Calculated properties

## La2OS2 (space group Cmc21, #36), at 600 kelvin
r2SCAN results
100 × F_cubic/F_harmonic at classical thermal displacements: 21
percent 4-phonon contribution to τ⁻¹ of heat-carrying phonons: 14
percentage contribution of tunneling to thermal conductivity: 23

## UIBr3 (space group C2/m, #12)
r²SCAN+rVV10 results
me*: 6.50 m₀

## Cs3WH8 (space group I-42m, #121)
r2SCAN results
formation energy relative to the convex hull: 0.0 meV/atom
cohesive energy (E_coh): 2.65 eV/atom
crystallographic density Dx: 4.66 g/cm³
spin-orbit-corrected formation energy per atom: -0.250 eV/atom

## Sc2S3 (space group P-1)
r²SCAN+SOC results
undoped electrical conductivity over relaxation time along the best-conducting direction at 900 K: 0.0011 ×10¹⁸ per Ω m s
intrinsic conductivity per relaxation time σ/τ at 900 K along the second most conductive axis: 0.0010 ×10¹⁸ per Ω m s
undoped electrical conductivity normalised by relaxation time τ (third principal axis, 900 K): 0.00013 ×10¹⁸ per Ω m s

## Ba2AuO2F (space group R-3m, #166)
HSE06 results
lowest zone-center optical phonon frequency (negative if imaginary): 42.45 1/cm

## CaPd12 (space group P6/mmm, #191)
r2SCAN results
real part of the dielectric function at 633 nm: -9.0
imaginary part of the relative permittivity at 633 nm: 18

## SrAl2H2 (space group P-3m1, #164)
HSE06+SOC results
a-axis electrical conductivity per relaxation time σ/τ of the undoped material at room temperature: 24 ×10¹⁸ per Ω m s
a-axis electrical conductivity per relaxation time σ/τ of the undoped material at 600 K: 28 ×10¹⁸ per Ω m s
a-axis electrical conductivity per relaxation time σ/τ of the undoped material at 900 K: 33 ×10¹⁸ per Ω m s
σc/τ (undoped, 300 K): 15 ×10¹⁸ per Ω m s
σc/τ (undoped, 600 K): 17 ×10¹⁸ per Ω m s
σc/τ (undoped, 900 K): 20 ×10¹⁸ per Ω m s

## BaSr3Mn4O12 (space group R-3m, #166)
r2SCAN results
magnetic moment: 0.00 μ_B/atom

## Bi2MgO5 (space group Cmcm)
r2SCAN results
colour parameter L*: 43
a* (CIELAB colour): -2
CIELAB b*: -6
chroma in the CIE L*a*b* colour space: 6

## Sr4Pt3P (space group Pmm2), Na substituting for Sr (next to 4 P and 3 Pt), 1 in 16
GAM results
density of states within about 0.4 eV of the Fermi energy: 0.350 states/eV per atom

## Zn2SnO4 (space group P4122)
r2SCAN results
computed min. direct gap: 2.01 eV

## Mg2CdZnTe4 (space group Pmm2, #25), [010]–[100] shear strain: +3.38%
PBEsol results
computed electronic band gap: 1.42 eV

## AgAu4Zn5 (space group P4/mmm)
r2SCAN results
closest Au–Zn contact distance: 2.71 angstrom
closest Ag–Zn contact distance: 2.74 angstrom

## Y2RhAs (space group Amm2, #38)
r2SCAN results
ε2 at 0.5 eV excluding the intraband (Drude) term: 31
ε2 at 0.75 eV excluding the intraband (Drude) term: 37
ε2 at 1 eV excluding the intraband (Drude) term: 30
ε2 at 1.25 eV excluding the intraband (Drude) term: 26
ε2 at 1.5 eV excluding the intraband (Drude) term: 17
ε2 at 2 eV excluding the intraband (Drude) term: 16

## NaEuIrH6 (space group F-43m, #216)
r2SCAN results
EFG Vzz (Na): 0.00 ×10²¹ V/m²
EFG Vzz (Eu): 0.00 ×10²¹ V/m²
EFG Vzz (Ir): 0.00 ×10²¹ V/m²
EFG Vzz (H): 1.12 ×10²¹ V/m²
electric field gradient asymmetry η at the hydrogen nucleus: 0.17
absolute value of the nuclear quadrupole coupling constant of hydrogen: 0.078 MHz

## Ti6Rh2N (space group P21/c)
r2SCAN results
small-sphere absorption in water over the 400–700 nm range: 12 μm²/μm³
small-sphere absorption in water over the 700–1350 nm range: 5.3 μm²/μm³

## LuCuSSe (space group P3m1)
PBEsol results
ΔEf: -1.27 eV/atom

## BaAgInSn2 (space group Imm2, #44)
PET-MAD-S 1.6 (machine-learned potential) results
remark: without LO-TO splitting
highest optical phonon frequency at Γ: 157 1/cm

## LiV3Cl8 (space group R-3m, #166)
r²SCAN+U+rVV10 results
EFG Vzz (Li): 0.00 ×10²¹ V/m²
EFG Vzz (V): -1.78 ×10²¹ V/m²
electric field gradient asymmetry η at the vanadium nucleus: 0.59
absolute value of the nuclear quadrupole coupling constant of vanadium: 2.24 MHz
highest V NQR frequency: 0.463 MHz

## cerium arsenide (CeAs) (space group Fm-3m, #225)
r²SCAN+rVV10 results
magnetic moment: 0.47 μ_B/atom

## K4SSe (space group C2/m, #12)
HSE06 results
remark: doubtful
reciprocal of the direction-averaged inverse hole effective mass: 1.034 m₀

## NiIrGe2 (space group P21/m)
r2SCAN results
colour parameter L*: 75
a* (CIELAB colour): 1
CIELAB b*: 0.00
chroma in the CIE L*a*b* colour space: 1

## Zn9Be2Mn2As2Te10 (space group P-4m2, #115), transition: Curie
HSE06 fit to orders results
mean-field TC from exchange constants fitted to HSE06 energies of magnetic configurations: 1042 K
Weiss temperature θ from exchange constants fitted to HSE06 spin-configuration energies: -1987 K
width of the magnon spectrum from mapping HSE06 energies of magnetic orders onto a spin model: 116 meV

## NaCaBrCl2 (space group P21/m, #11)
r²SCAN+rVV10 results
closest Na–Cl contact distance: 2.62 angstrom
closest Ca–Cl contact distance: 2.78 angstrom
closest Na–Br contact distance: 2.79 angstrom